{"compound": "Ti3Fe2Sn3", "space_group": "P-62m", "method": "r2SCAN with spin–orbit coupling", "magnetocrystalline anisotropy constant [MJ/m³]": -0.42, "MAE [meV per magnetic atom]": -0.18}
{"compound": "orthorhombic PtZnAl", "space_group": "Cmcm, No. 63", "method": "DFT-r2SCAN", "density of electronic states at εF [per eV per atom]": 0.28}